According to r2SCAN meta-GGA, tetragonal Mn9Au2Al5 (P4mm) has an atomic volume of 14.3 A^3/atom.

According to MACE-MPA-0 (machine-learned potential), hexagonal Au2SbTe (P-6m2) has an atomic volume of 25.0 A^3/atom.

According to r2SCAN meta-GGA, hexagonal Sc2AgZn6 (P6/mmm) has an atomic volume of 16.5 A^3/atom.

At the r2SCAN meta-GGA level, tetragonal La2MgNi2 (P4/mbm) shows an atomic volume of 22.7 A^3/atom.